BEEF-vdW gives Pd2Au2Al [I4/mmm] a unit cell volume of 164.3 Å³ and a number of formula units Z of 2.